First-principles data

At the DFT-r2SCAN level, a (131) slab of NbCoB3 [Cmcm] (remark: on (131), C next to Nb, H to B, Co and Nb) shows an EFS(CH4 dissociation, adjacent fragments, r²SCAN) of 0.41 eV.